Calculated properties

Zn₂In₂F₇ (C2/m); r2SCAN; energy above hull: 102 meV/atom; cohesive energy: 3.60 eV/atom; states at Fermi level: 0.16 per eV per atom; unenhanced Sommerfeld coefficient: 4.2 mJ/(mol K²); density: 5.54 g/cm³
CuCdAlS3 (Cm); r2SCAN; vibrational entropy (50 K): 24.0 J/(mol K); vibrational entropy (100 K): 63.0 J/(mol K); vibrational entropy (200 K): 130.8 J/(mol K); vibrational entropy (298 K): 180.6 J/(mol K); vibrational entropy (600 K): 279.0 J/(mol K); vibrational entropy (1000 K): 354.0 J/(mol K)
Ge₅SbTe₇ (Cm); r2SCAN+rVV10; energy above hull: 59 meV/atom; cohesive energy: 3.15 eV/atom; states at Fermi level: 0.41 per eV per atom; unenhanced Sommerfeld coefficient: 12.6 mJ/(mol K²); density: 6.27 g/cm³; formation energy with spin-orbit coupling: -0.021 eV/atom
NiS₂ (P3̄m1); r2SCAN+rVV10, quasi-harmonic to first order, at constant pressure, with the electrons' part, if any; heat capacity at constant pressure at 300 K by r2SCAN: 66.3 J/(mol K); vs experiment: NiS2 (Pa-3): heat capacity 70.6 J/(mol K) (298 K)
rock-salt MgO; r2SCAN, quasi-harmonic to first order, at constant pressure, with the electrons' part, if any; heat capacity at constant pressure at 300 K by r2SCAN: 37.6 J/(mol K); vs experiment: heat capacity 37 J/(mol K)
La2AgBi4 (P-4m2); r2SCAN+rVV10; energy above hull: 53 meV/atom; cohesive energy: 3.84 eV/atom; states at Fermi level: 0.49 per eV per atom; unenhanced Sommerfeld coefficient: 8.05 mJ/(mol K²); density: 9.40 g/cm³; formation energy with spin-orbit coupling: -0.739 eV/atom
Ti₃FeS₆ (R3̄); PBEsol+DMFT; electronic heat capacity coefficient γ: 16.40 mJ/(mol K²); vs experiment: Fe0.3333TiS2 (alloy): Sommerfeld coefficient 30 mJ/(mol K²)
glassy ZnO-GeO₂-WO₃-Al₂O₃ (25.6 mol% GeO₂, 20.5 mol% WO₃ and 2.6 mol% Al₂O₃, balance ZnO); r2SCAN+rVV10 (remark: a learned potential made the glass); vibrational entropy at 300 K: 2.59 k_B per atom; zero-point energy: 70.4 meV/atom
CrGeOS (R3m); r2SCAN+rVV10; energy above hull: 426 meV/atom; cohesive energy: 4.34 eV/atom; states at Fermi level: 0.30 per eV per atom; unenhanced Sommerfeld coefficient: 2.84 mJ/(mol K²); density: 4.76 g/cm³
Y₅Rh₄Au (P4/mmm); r2SCAN; energy above hull: 9 meV/atom; cohesive energy: 5.46 eV/atom; states at Fermi level: 0.46 per eV per atom; unenhanced Sommerfeld coefficient: 10.9 mJ/(mol K²); density: 8.50 g/cm³; formation energy with spin-orbit coupling: -0.884 eV/atom
BaSrMgTaO₆ (F4̄3m); r2SCAN; energy above hull: 89 meV/atom; cohesive energy: 6.06 eV/atom; states at Fermi level: 0.41 per eV per atom; unenhanced Sommerfeld coefficient: 9.6 mJ/(mol K²); density: 6.56 g/cm³; formation energy with spin-orbit coupling: -3.007 eV/atom
Fe₉BeAl₁₇ (I4mm); PBEsol, quasi-harmonic to first order, at constant pressure, with the electrons' part, if any; heat capacity at constant pressure at 300 K by PBEsol: 583 J/(mol K)
Nb₂NiPd (P4/mmm); r2SCAN; energy above hull: 62 meV/atom; cohesive energy: 5.63 eV/atom; states at Fermi level: 0.91 per eV per atom; unenhanced Sommerfeld coefficient: 8.56 mJ/(mol K²); density: 9.67 g/cm³
β-Ca2SiO4 (P21/c); r2SCAN, quasi-harmonic to first order, at constant pressure, with the electrons' part, if any; heat capacity at constant pressure at 300 K by r2SCAN: 129.5 J/(mol K); vs experiment: heat capacity 30.732 cal/(mol K) (β, 298 K)
In₃SnO₆ (R3̄); r2SCAN; vibrational entropy (50 K): 16 J/(mol K); vibrational entropy (100 K): 59 J/(mol K); vibrational entropy (200 K): 153 J/(mol K); vibrational entropy (298 K): 230 J/(mol K); vibrational entropy (600 K): 388 J/(mol K); vibrational entropy (1000 K): 511 J/(mol K)
Ti2O3 (Ia-3); PBEsol+DMFT; electronic heat capacity coefficient γ: 42.855 mJ/(mol K²)
KGd(CO₃)₂ (C2/c); r2SCAN; vibrational entropy (50 K): 21 J/(mol K); vibrational entropy (100 K): 69 J/(mol K); vibrational entropy (200 K): 150 J/(mol K); vibrational entropy (298 K): 210 J/(mol K); vibrational entropy (600 K): 339 J/(mol K); vibrational entropy (1000 K): 452 J/(mol K)
cotunnite-type ZrO2 (Pnma); r2SCAN, harmonic, at constant volume; harmonic heat capacity at 298 K by r2SCAN: 55.5 J/(mol K); vs experiment: ZrO2 (monoclinic, P21/c): heat capacity 56.13 J/(mol K) (300 K)
CaNiBN (P4/nmm); r2SCAN, harmonic, at constant volume; harmonic heat capacity at 298 K by r2SCAN: 76.8 J/(mol K)
CoPdTe₄ (C2/m); r2SCAN+rVV10; energy above hull: 10 meV/atom; cohesive energy: 3.50 eV/atom; states at Fermi level: 0.31 per eV per atom; unenhanced Sommerfeld coefficient: 4.32 mJ/(mol K²); density: 7.94 g/cm³; formation energy with spin-orbit coupling: -0.260 eV/atom
C₁₄H₁₆Cu₂N₈S₄ (P1̄), under an applied pressure of 2 GPa; PBEsol+DMFT (remark: doubtful: the differences between the cells may be largely numerical noise or rounding); electronic heat capacity coefficient γ: 24.24 mJ/(mol K²)
LaPdAuGe₂ (I4̄m2); r2SCAN; energy above hull: 17 meV/atom; cohesive energy: 4.62 eV/atom; states at Fermi level: 0.36 per eV per atom; unenhanced Sommerfeld coefficient: 4.20 mJ/(mol K²); density: 9.69 g/cm³; formation energy with spin-orbit coupling: -0.781 eV/atom
BaC₂O₄·2H₂O (P2₁/c); r2SCAN+rVV10; vibrational entropy (50 K): 20 J/(mol K); vibrational entropy (100 K): 64 J/(mol K); vibrational entropy (200 K): 142 J/(mol K); vibrational entropy (298 K): 204 J/(mol K); vibrational entropy (600 K): 347 J/(mol K); vibrational entropy (1000 K): 477 J/(mol K)
BaSc₂Bi₂S (P4/mmm); r2SCAN+rVV10; cohesive energy: 4.52 eV/atom; states at Fermi level: 0.39 per eV per atom; unenhanced Sommerfeld coefficient: 5.46 mJ/(mol K²); density: 6.50 g/cm³; formation energy with spin-orbit coupling: -1.363 eV/atom